Calculated properties

DFT-PBEsol gives thallium(I) iodate in R3m, No. 160 a cell volume (hexagonal axes) of 265.1 Å³, a number of formula units Z of 3 and a volume per atom of 17.67 Å³.
DFT-r2SCAN gives Fe2La5B6 in R-3m, No. 166 a cell volume (hexagonal axes, Z = 3) of 680.2 Å³.